DFT results

r2SCAN run on HfTi2Ta3N6 (Pmm2) finished: volume of the unit cell (Z = 1) = 125.4 Å³
PET-OMat-S+D3(BJ) (machine-learned potential) run on GaAgP₂Se₆ (No. 163) finished: volume of the unit cell = 462.8 Å³, number of atoms in the cell = 20
MACE-MPA-0+D3(BJ) (machine-learned potential) run on GaLiSe₂ (No. 160) finished: volume of the unit cell (hexagonal axes) = 274.0 Å³, number of atoms in the cell = 12
r2SCAN run on Zr3TlC2Sb (P3m1) finished: volume of the unit cell = 127.7 Å³, number of atoms in the cell = 7
r2SCAN run on Ca2Pd2Sn (Fdd2) finished: volume of the unit cell (Z = 8) = 927.6 Å³
LDA run on TeSe (No. 3) finished: volume of the unit cell (Z = 3) = 164.0 Å³
r2SCAN run on CrCa₃O₄ (No. 47) finished: volume of the unit cell (16 atoms) = 209.8 Å³
r2SCAN run on SnBaBr₂F₂ (No. 99) finished: volume of the unit cell (6 atoms) = 141.1 Å³, volume per atom = 23.51 Å³